First-principles data

Task: estimate the r2SCAN+U result for Mo1 Na2 O4 Sc1 (space group No. 10).
Answer: largest magnetic moment from the spin density integrated over an atomic sphere 1.75 Bohr magnetons

Q: What does r2SCAN+U give for Ge2 Ni1 O8 Sr3 (space group No. 164)?
A: The largest magnetic moment from the spin density integrated over an atomic sphere is 1.73 Bohr magnetons.

Task: estimate the r²SCAN result for BaFeAl3 (space group Pm-3m).
Answer: largest magnetic moment from the spin density integrated over an atomic sphere 1.45 Bohr magnetons

Q: What does r²SCAN give for Mn1 Mo5 W6 (space group No. 2)?
A: The largest magnetic moment from the spin density integrated over an atomic sphere is 3.27 Bohr magnetons.

Q: What does r²SCAN give for Au4 Ce1 Zn2 (space group No. 139)?
A: The largest magnetic moment from the spin density integrated over an atomic sphere is 0.92 Bohr magnetons.

Q: What does r2SCAN+U give for Ag2 B2 Ni1 O6 (space group No. 12)?
A: The largest magnetic moment from the spin density integrated over an atomic sphere is 1.78 Bohr magnetons.

Q: What does r²SCAN give for Ce1 Zn11 (space group No. 141)?
A: The largest magnetic moment from the spin density integrated over an atomic sphere is 1.00 Bohr magnetons.

Q: What does r²SCAN give for Cr1 Cu1 Pt2 (space group No. 139)?
A: The largest magnetic moment from the spin density integrated over an atomic sphere is 2.97 Bohr magnetons.